DFT results

When TaFeGa5 (#123) is calculated with PBEsol, the density of states within about 0.4 eV of the Fermi level is 0.524 states/eV per atom.
We ran r2SCAN on U2O2Cl5 (#65) and found that its magnetic moment is 0.3 μB per atom.
We ran r2SCAN on Sc2MgCBi (#123) and found that its resistivity times mean free path along worst axis is 22.7 ×10⁻¹⁶ Ω m².
When NaTa3N5 (#63) is calculated with r2SCAN, the density is 9.98 g/cm³, the energy above competing phases is 42 meV/atom, the cohesive energy is 6.60 eV/atom and the states at Fermi level is 0.26 per eV per atom.